{"formula": "tetragonal As1 Ni1 O4", "sg": "I41md, #109", "xc": "MACE-MPA-0 (machine-learned potential)", "conventional cell volume [Å³]": 233.3, "number of formula units Z": 4, "volume per atom [Å³]": 9.721}
{"formula": "hexagonal As1 Cd2 I1", "sg": "P-6m2, #187", "xc": "MACE-MPA-0 (machine-learned potential)", "conventional cell volume [Å³]": 114.2, "number of formula units Z": 1}
{"formula": "alpha-Zr", "sg": "P63/mmc", "xc": "GGA-PBE", "conventional cell volume (2 atoms) [Å³]": 46.78}
{"formula": "SrSeO3", "sg": "P21/c", "xc": "r2SCAN+rVV10", "conventional cell volume [Å³]": 312.6, "number of atoms in the cell": 20}
{"formula": "tetragonal K1 S4 Se4", "sg": "I-4, #82", "xc": "GGA-PBEsol", "remark": "doubtful: it relaxed to a cell whose proportions differ from the given one's by over 8%", "conventional cell volume [Å³]": 562.4, "number of atoms in the cell": 18, "volume per atom [Å³]": 31.24}
{"formula": "tetragonal Co2 Fe1", "sg": "P4/mmm, #123", "xc": "r²SCAN", "conventional cell volume [Å³]": 67.56, "number of atoms in the cell": 6}
{"formula": "orthorhombic Ge2 Nb1", "sg": "Fddd, #70", "xc": "rev-vdW-DF2", "conventional cell volume [Å³]": 398.5, "number of atoms in the cell": 24}
{"formula": "monoclinic Eu1 F1 O3 P1", "sg": "P21/m, #11", "xc": "r2SCAN+rVV10", "conventional cell volume (Z = 2) [Å³]": 153.8}
{"formula": "tetragonal Mg1 S2 Sn1", "sg": "P4mm, #99", "xc": "rev-vdW-DF2", "conventional cell volume (Z = 1) [Å³]": 97.71}
{"formula": "monoclinic Ge1 O5 Pb1 Ti1", "sg": "C2/c, #15", "xc": "GGA-PBEsol", "conventional cell volume (Z = 4) [Å³]": 413.4}
{"formula": "tetragonal Al4 Co1 Ni5 Ta2", "sg": "I4/mmm, #139", "xc": "N12", "conventional cell volume (24 atoms) [Å³]": 294.6}
{"formula": "rhombohedral Ge2 O6 Ti1", "sg": "R3, #146", "xc": "r2SCAN+rVV10", "conventional cell volume (hexagonal axes, Z = 3) [Å³]": 279.2}